SrNiIn$_{4}$ (Cmcm, orthorhombic)
functional: r²SCAN
product of resistivity and electron mean free path along the least favourable axis: 24.1 ×10⁻¹⁶ Ω m²

CuAu$_{6}$In$_{3}$ (R-3, rhombohedral)
functional: r²SCAN
product of resistivity and electron mean free path along the least favourable axis: 14.9 ×10⁻¹⁶ Ω m²

Zr$_{6}$MnAs$_{2}$ (P-62m, hexagonal)
functional: r²SCAN
product of resistivity and electron mean free path along the least favourable axis: 47.1 ×10⁻¹⁶ Ω m²

Rh$_{3}$PtGa$_{2}$ (P2/m, monoclinic)
functional: r²SCAN
product of resistivity and electron mean free path along the least favourable axis: 13.7 ×10⁻¹⁶ Ω m²